DFT results

## cubic perovskite BaNbO3 (Pm-3m)
r²SCAN results
formation energy from the elements: -3.12 eV atom⁻¹

## CrHfTiO7 (C2)
r²SCAN+rVV10 results
formation energy from the elements: -2.77 eV atom⁻¹

## TaNbCSe2 (Cm)
r²SCAN+D3(BJ)-ATM results
formation energy from the elements: -0.94 eV atom⁻¹

## PtTe5 (Cmmm)
MACE-MPA-0 (machine-learned potential) results
formation energy from the elements: -0.17 eV atom⁻¹